First-principles data

At the DFT-r2SCAN level, La2NiPtP2 in P-6m2 shows a resistivity at room temperature with current parallel to a of 32 μΩ·cm and an electrical resistivity along the c axis at room temperature of 110 μΩ·cm.